Calculated properties

r2SCAN predicts that a random substitutional alloy of LuxBi1−xVO4 (x = 0.5) (space group I4_1/amd) has a ΔHf of -2.67 eV/atom. rev-vdW-DF2 predicts that Re2Se3Te (space group P-6m2) has a ΔHf of 0.01 eV/atom. r2SCAN+D3(BJ) predicts that BaGeF (space group R-3m) (remark: doubtful: it includes the strain energy of another functional's geometry) has a ΔHf of -2.35 eV/atom. SevenNet-0 (machine-learned potential) gives Hf3N4 (space group Fd-3m) a ΔHf of -1.72 eV/atom. optB88-vdW predicts that TiMn2P2 (space group I4/mmm) (remark: doubtful: it includes the strain energy of another functional's geometry) has a ΔHf of -0.64 eV/atom. r2SCAN+rVV10 predicts that InSe3 (space group P1) has a ΔHf of -0.34 eV/atom. LDA predicts that Cu2InGaSeS3 (space group Cm) (remark: doubtful: it includes the strain energy of another functional's geometry) has a ΔHf of -0.56 eV/atom. r2SCAN gives Ir2TbSi2 (space group P4/nmm) a ΔHf of -1.16 eV/atom. r2SCAN+D3(BJ) gives Au4SrP2 (space group R-3m) a ΔHf of -0.31 eV/atom. r2SCAN+rVV10 predicts that Cs3K3Te2Se4 (space group P-62m) has a ΔHf of -1.09 eV/atom. r2SCAN gives LaMn12C6 (space group R-3m) a ΔHf of 0.02 eV/atom. r2SCAN gives CuSnPbSe3 (space group P2_1/m) a ΔHf of -0.41 eV/atom. r2SCAN+rVV10 gives Dy2RbCl7 (space group Pnma) a ΔHf of -2.68 eV/atom. LDA gives Ga4NPAs2 (space group P-42m) a ΔHf of -0.28 eV/atom. MS-PBEl gives SrMg2Zn2 (space group I4/mmm) a ΔHf of -0.16 eV/atom. HSE06 gives LaRu2SiAs (space group I4mm) (remark: doubtful: it includes the strain energy of another functional's geometry) a ΔHf of -1.06 eV/atom. r2SCAN+rVV10 gives LiCaPdAgSb2 (space group R3m) a ΔHf of -0.56 eV/atom. r2SCAN predicts that SnGa3Sc4 (space group Pmm2) has a ΔHf of -0.67 eV/atom. r2SCAN+rVV10 predicts that InCsTe2 (space group C2/c) has a ΔHf of -0.92 eV/atom. r2SCAN gives Na2ZrGe2O7 (space group P-1) a ΔHf of -2.38 eV/atom. r2SCAN+rVV10 gives Cu2Ti3Li (space group P4/nmm) a ΔHf of -0.06 eV/atom. HSE06 predicts that Co2PdPt2Mn (space group P4mm) (remark: doubtful: it includes the strain energy of another functional's geometry) has a ΔHf of -0.27 eV/atom. r2SCAN gives AlZnIr2Y2 (space group Ibam) a ΔHf of -0.84 eV/atom. PBEsol predicts that Ag3WNbTa (space group Pm) has a ΔHf of 0.40 eV/atom. r2SCAN gives Cr2BaS3 (space group Cmcm) a ΔHf of -1.27 eV/atom. TM gives Ba2ScC4 (space group I4/mmm) a ΔHf of 1.30 eV/atom. r2SCAN gives Ni2HfCe (space group Amm2) a ΔHf of -0.33 eV/atom. r2SCAN+rVV10 gives a random substitutional alloy of (BixCr1−x)2S3 (x = 0.875) (space group P1) (remark: The cell didn't keep the structure that is given, since its atoms moved up to 1.4 Å from their sites, so its values are those of a distorted form) a ΔHf of -0.48 eV/atom. r2SCAN gives Co13La3B2 (space group P6/mmm) a ΔHf of -0.04 eV/atom. PBEsol gives In3AuTi4 (space group P4/mmm) a ΔHf of -0.27 eV/atom. r2SCAN+rVV10 gives Cs2KAsBr6 (space group Fm-3m) a ΔHf of -1.42 eV/atom. r2SCAN+U+rVV10 predicts that FePbBr5 (space group C2/c) has a ΔHf of -0.72 eV/atom.